First-principles data

Calculations on a substitutional Cl impurity at the O site in monoclinic zirconium dioxide (P2$_1$/c, #14) with PBE0 (remark: the host may rearrange around Cl_O(+3)) yield a metastable ε(3+/2+) − E$_v$ of 1.10 eV.